Computed values

When PbTlTeI [R3m, No. 160] is calculated with r²SCAN + SOC, the VB spin splitting is 110 meV, the coefficient α of the SOC-induced valence-band spin splitting is 1.6 eV Å, the conduction-band spin splitting Δ_c is 530 meV and the coefficient α of the linear-in-k spin splitting in the conduction band is 3.0 eV Å.

When HgRbCs₂F₅ [Immm, No. 71] is calculated with r²SCAN + SOC, the VB spin splitting is 0.00 meV, the coefficient α of the SOC-induced valence-band spin splitting is 0.00 eV Å, the conduction-band spin splitting Δ_c is 0.00 meV and the coefficient α of the linear-in-k spin splitting in the conduction band is 0.00 eV Å.

When In₂SiSe₃ [P1̄, No. 2] is calculated with r²SCAN + SOC, the VB spin splitting is 0.00 meV, the coefficient α of the SOC-induced valence-band spin splitting is 0.00 eV Å, the conduction-band spin splitting Δ_c is 0.00 meV and the coefficient α of the linear-in-k spin splitting in the conduction band is 0.00 eV Å.

When Ag3CuCl4 [I-42m] is calculated with r²SCAN + SOC, the VB spin splitting is 0.00 meV, the conduction-band spin splitting Δ_c is 0.00 meV and the coefficient α of the linear-in-k spin splitting in the conduction band is 0.07 eV Å.

When argyrodite Cu₈SiS₆ is calculated with r²SCAN + SOC, the VB spin splitting is 27 meV, the coefficient α of the SOC-induced valence-band spin splitting is 0.39 eV Å and the conduction-band spin splitting Δ_c is 0.00 meV.